Crystal	Space group	Method	Dense L/S contrast of the mask [%]	Mask-induced best-focus difference between two pitches [nm]
Ir₂SbSn	Pmc2₁, #26	Meep, on r²SCAN+rVV10	93.3	6.5